Simulation summary

* PMCA copper zinc tin sulfide, biaxial ε∥ = -3.6%, (001) plane: DFT (r2SCAN) (001) out-of-plane strain 4.431 %
* TiRh4Al5 [P4/mmm], -0.75% biaxial strain in the (001) plane: DFT (r2SCAN) (001) out-of-plane strain 0.929 %